r2SCAN gives monoclinic Hf$_{3}$N$_{6}$TaZr$_{2}$ (No. 12) a zirconium electric field gradient (V$_{zz}$) of -0.93 ×10²¹ V/m², an EFG asymmetry parameter η at the Zr site of 0.31, a Zr NQCC (absolute value) of 3.95 MHz, a highest nuclear quadrupole resonance frequency of zirconium of 1.16 MHz, a tantalum electric field gradient (V$_{zz}$) of -1.42 ×10²¹ V/m² and an EFG asymmetry parameter η at the Ta site of 0.03.
r2SCAN with HSE06 band edges gives the V$_{Cu}$ defect in monoclinic Cu$_{2}$Ga$_{2}$S$_{3}$Te (No. 5) (in the growth that favours it most) a charge-state 0 formation energy (E$_{F}$ at the VB maximum) of 0.76 eV and a charge-state -1 formation energy (E$_{F}$ at the VB maximum) of 0.81 eV.
HSE06 gives a (1 0 0) slab of orthorhombic O$_{4}$Pb$_{3}$ (No. 55) (2 O termination above 3 Pb, from the bulk band edges) a surface electron affinity (EA) of 4.60 eV.
r2SCAN gives trigonal CsF$_{6}$GeRb (No. 149) an electron DOS mass m$_{de}$ of 0.59 m₀, a CB effective density of states at room temperature of 1.1e+19 per cm³, a gap to the next-higher conduction band of 2.15 eV, a m$_{h}$* (DOS) of 25 m₀, an effective valence band density of states (300 K) of 3.2e+21 per cm³ and an energy separation between the two highest valence bands of 0.00 eV.
r2SCAN gives orthorhombic B$_{2}$VZr (No. 38) an interband contribution to ε$_{2}$ at 3 eV of 15 and an interband contribution to ε$_{2}$ at 5 eV of 10.
r2SCAN+rVV10 shifted to the HSE06 gap predicts that Cs2Rb2ZnP2 (R-3m) has a calculated onset energy in excess of the band gap E$_{g}$ of 0.74 eV, an E$_{onset}$ (direct absorption, α = 10/μm) of 2.51 eV, a direct absorption coefficient at 589 nm of 0.24 per μm and a theoretical maximum power conversion efficiency of a 0.5 μm thick solar cell from direct absorption of 11.9 %.
SG4 predicts that tetragonal AuBi$_{2}$CuO$_{2}$S$_{2}$ (No. 115) has a calculated smallest direct gap of 0.493 eV.
r2SCAN with HSE06 band edges predicts that the V$_{W}$ defect in tetragonal BaO$_{4}$W has a trap level E$_{t}$ − E$_{v}$ (−1/−2) of 3.70 eV, a trap depth E$_{c}$ − E$_{t}$ (−1/−2) of 2.62 eV, a trap level E$_{t}$ − E$_{v}$ (−2/−3) of 3.75 eV and a trap depth E$_{c}$ − E$_{t}$ (−2/−3) of 2.56 eV.
r2SCAN predicts that orthorhombic La$_{3}$O$_{8}$PbV (No. 63) has an energy separation between the two highest valence bands of 0.00 eV.
r2SCAN+rVV10 predicts that tetragonal As$_{2}$SbSr$_{2}$ (No. 127) has a mean Bader basin volume V$_{Bader}$ of Sr of 19.1 Å³, a mean Bader basin volume V$_{Bader}$ of Sb of 34.7 Å³ and a mean Bader basin volume V$_{Bader}$ of As of 32.4 Å³.
HSE06 with spin-orbit coupling where it matters, over all directions predicts that tetragonal Ag$_{2}$MgS$_{4}$Si (No. 121) has a m$_{e}$* of 0.26 m₀.
r2SCAN predicts that orthorhombic Cu$_{2}$LaRh (No. 59) has a color coordinate L* of 77, a CIE a* of 1, a CIE 1976 b* coordinate of 1 and a chroma C* of 1.
r2SCAN+rVV10 predicts that triclinic C$_{12}$H$_{10}$Cl$_{2}$N$_{2}$ (No. 2) has a stiffness coefficient c$_{24}$ of -0.4 GPa, a stiffness coefficient c$_{25}$ of 0.3 GPa, a stiffness coefficient c$_{26}$ of 1.9 GPa, a stiffness coefficient c$_{34}$ of 0.5 GPa, a stiffness coefficient c$_{35}$ of -5.3 GPa and a stiffness coefficient c$_{36}$ of 0.6 GPa.
r2SCAN predicts that orthorhombic Al$_{3}$NP$_{2}$ (No. 44) has a calculated band-gap energy of 0.69 eV.
r2SCAN+U gives Cs2NpI5Br (I4mm) a formation energy from the elements of -1.56 eV/atom.
r2SCAN+rVV10 gives rhombohedral Ba$_{4}$NpS$_{6}$ (No. 167) a hole effective mass in the ab plane of 1.8 m₀ and a hole effective mass along [001] of 8.7 m₀.